Computed values

Task: estimate the PBE+U result for Cr5V3Li4O16 (space group Cm, monoclinic).
Answer: volume of the conventional unit cell 574.0 Å³, number of formula units Z 2 and volume per atom 10.25 Å³